Rb2EuCl4 (I4/mmm); r2SCAN+rVV10; calculated least direct gap: 0.77 eV
Y2Ag2Ga3 (Cmcm); r2SCAN meta-GGA; unscreened plasma energy of free electrons: 3.43 eV; least unscreened plasma energy over polarisations: 2.82 eV; lowest plasmon: 13.12 eV; sunlight absorbed by an opaque piece: 45 %; daylight through a 10 nm film: 29 %; width of hyperbolic range: 0.00 eV
M-LiTa3O8; r2SCAN meta-GGA; lattice thermal conductivity along a at 300 K by the Boltzmann equation in r2SCAN: 2.93 W/(m K); lattice thermal conductivity along b at 300 K by the Boltzmann equation in r2SCAN: 2.91 W/(m K); lattice thermal conductivity along c at 300 K by the Boltzmann equation in r2SCAN: 4.08 W/(m K); free path beyond which half of the heat is carried at 300 K by the Boltzmann equation in r2SCAN: 21.7 nm; mean lattice thermal conductivity with one isotope of each element at 300 K by the Boltzmann equation in r2SCAN: 3.31 W/(m K); share of the heat-carrying phonons' scattering that is by four-phonon collisions at 300 K by the Boltzmann equation in r2SCAN: 9.4 %
Y2Ir2Ga (C2/c); r2SCAN meta-GGA; formation energy: -0.94 eV per atom
KSn2(PO4)3 (R-3c); r2SCAN meta-GGA; electron density of states mass: 0.44 m_e; effective density of conduction states at 300 K: 7.2e+18 per cm³; distance to the next conduction band: 0.81 eV; hole mass: 2.6 m_e; hole density of states mass: 2.7 m_e; effective density of valence states at 300 K: 1.1e+20 per cm³
Ti4NbTe8 (C2/m); r2SCAN+rVV10 (remark: the magnetic order is undecided); net magnetic moment: 0.23 μB per atom
Ca2Mg3Ga4 (Cmce); r2SCAN meta-GGA; states at the Fermi level per eV per atom of its element (Ca 3d): 0.43; states at the Fermi level per eV per atom of its element (Ga 4s): 0.080; states at the Fermi level per eV per atom of its element (Ga 4p): 0.38
SrPbP (P4/nmm); r2SCAN meta-GGA; lowest optical phonon at the zone centre (negative if imaginary): 40.60 cm⁻¹
Rb4AsBr (C2/c); r2SCAN+rVV10; nearest neighbours (Rb–As): 3.49 Å; nearest neighbours (Rb–Br): 3.50 Å
germanium selenide (100) on a BaCu4S3 (011) substrate; r2SCAN+rVV10 with HSE06 band edges; valence offset (film less substrate): 0.06 eV; conduction offset (film less substrate): 0.53 eV
MgHfO3 (R-3); SevenNet-0 (machine-learned potential); lowest optical phonon at the zone centre (negative if imaginary): 116.1 cm⁻¹
antimony trisulfide (100) on a SiGe (110) substrate; r2SCAN+rVV10 with HSE06 band edges; valence offset (film less substrate): -1.28 eV; conduction offset (film less substrate): -0.499 eV
a-Al0.7Zr0.3O1.2N0.3–4H-SiC interface; r2SCAN with hybrid band edges (remark: a learned potential made the glass); hole barrier: 1.445 eV
SrPt2O4 (I4_1/a); r2SCAN meta-GGA; mean Bader charge (Sr): 1.66 e; mean Bader charge (Pt): 1.18 e; mean Bader charge (O): -1.00 e
Ti2NbCu6Al3 (P4/mmm); r2SCAN meta-GGA (remark: doubtful); volume: 13.6 Å³ per atom
TaNb3Au6 (Amm2); DFT-LDA (remark: doubtful: it includes the strain energy of another functional's geometry); energy of mixing from Nb2Au3 and Ta2Au3 in the I4/mmm structure: -1.475 meV/atom